Computed values

At the DFT-r2SCAN level, AgPdSr4 [#15] (remark: elastically unstable) shows an elastic constant (C44) of 5.9 GPa, an elastic constant (C55) of 10.5 GPa, an elastic constant (C66) of 1.7 GPa, an elastic constant (C15) of 2.3 GPa, an elastic constant (C25) of 1.8 GPa and an elastic constant (C35) of 0.7 GPa. At the r2SCAN+U level, FeY2O5 [#62] shows an elastic constant (C44) of 83.0 GPa, an elastic constant (C55) of 57.0 GPa and an elastic constant (C66) of 65.2 GPa. At the DFT-r2SCAN level, BaNb2O3(PO4)2 [R-3m] shows an elastic constant (C11) of 205 GPa, an elastic constant (C12) of 76.0 GPa, an elastic constant (C13) of 43.0 GPa, an elastic constant (C33) of 101 GPa, an elastic constant (C44) of 49.4 GPa and an elastic constant (C14) of 16.6 GPa. According to DFT-r2SCAN, Ga2Co3Mn [#65] has an elastic constant (C11) of 298 GPa, an elastic constant (C12) of 70.3 GPa, an elastic constant (C13) of 131 GPa, an elastic constant (C22) of 321 GPa, an elastic constant (C23) of 142 GPa and an elastic constant (C33) of 218 GPa.